r2SCAN predicts that Ca2YN2 in R-3m, #166 has a total magnetic moment of 0.00 μB per formula unit. MS-B86bl predicts that CaFeSb2 in P4/nmm has a total spin moment of 0.00 μB per formula unit. PBEsol predicts that Cr3Mg4Al4 in Cm, #8 (remark: another spin order may be lower) has a net magnetic moment of 9.92 μB/formula unit. r2SCAN predicts that HfAg3 in Pmmn, #59 has a total magnetization of 0.00 μB per formula unit. r2SCAN gives KPdF3 in Pm-3m, #221 a magnetic moment of 0.00 μB per formula unit. PBEsol predicts that Co8Pt3 in C2/m, #12 has a magnetic moment per formula unit of 14.77 μB. SOGGA gives Co2Pt2Cu3 in I4mm, #107 (remark: another spin order may be lower) a net moment per formula unit of 4.11 μB. r²SCAN+rVV10 predicts that In4Se3S in P63mc has a total spin moment of 0.00 μB per formula unit. r2SCAN predicts that Fe5GeSi4 in P-3m1, #164 has a net magnetic moment of 0.00 μB/formula unit. r2SCAN predicts that TlFe(SeO4)2 in P-3m1 has a net moment of 0.00 μB/formula unit. r2SCAN predicts that Mo2Au2CO2 in R-3m, #166 has a magnetic moment per formula unit of 0.00 μB. r2SCAN predicts that Tl2BaO2 in R-3m, #166 has a net moment per formula unit of 0.00 μB. r2SCAN predicts that Y2O2(CO3) in C2/c, #15 has a net moment per formula unit of 0.00 μB. r2SCAN gives V4CoPt5 in Pmmm, #47 a total spin moment per formula unit of 0.00 μB. r2SCAN gives Nb7C2 in I4/mmm, #139 a net magnetic moment per f.u. of 0.00 μ_B. r2SCAN gives ScZn2Ga in Pnma, #62 a net magnetic moment per f.u. of 0.00 μ_B. r2SCAN gives LiCrMn3O8 in R3m, #160 a magnetic moment of 12.00 μB per formula unit. PBEsol+SOC gives KVI3 in P63/mmc (remark: not the ground state) a total magnetic moment per formula unit of 3.00 μB. r2SCAN gives NiPt2 in P2_1/c, #14 a total magnetic moment per formula unit of 1.6 μB. r²SCAN+rVV10 gives FeScAlCrTe6 in P21/m a total magnetic moment of 3.0 μB/formula unit. PBE predicts that GdRh3B2 in P6/mmm, #191 has a magnetic moment of 7.04 μB/formula unit. PBE gives Ta4PtBe in P4/nbm, #125 a total spin moment of 0.00 μB per formula unit. PBE predicts that ErTmAu2 in Fm-3m (remark: 4f moments left out) has a total magnetic moment of 0.00 μB/formula unit. BLYP predicts that double perovskite Ba2EuSbO6 has a magnetic moment per formula unit of 6.0 μB.